First-principles data

r²SCAN predicts that Cd2Hg2Mg2S5Te in C2 has an energy of formation of -0.8 eV per atom.
r²SCAN gives AlGeN2Ti6 in Fm-3m an energy of formation of -1.0 eV per atom.